First-principles data

C<sub>15</sub>H<sub>10</sub>MnO<sub>7</sub> (C2/c); r2SCAN+rVV10 shifted to the HSE06 gap; refractive index at long wavelengths: 1.85; electronic permittivity: 3.43; refractive index at 589 nm: 1.94; birefringence at long wavelengths: 0.561; birefringence at 589 nm: 0.687; onset of direct absorption at 1 per μm: 2.62 eV
LaBi<sub>3</sub>O<sub>4</sub>Br<sub>4</sub> (Amm2); r2SCAN+rVV10 shifted to the HSE06 gap; refractive index at long wavelengths: 2.34; electronic permittivity: 5.49; refractive index at 589 nm: 2.44; birefringence at long wavelengths: 0.161; birefringence at 589 nm: 0.182; Abbe number: 18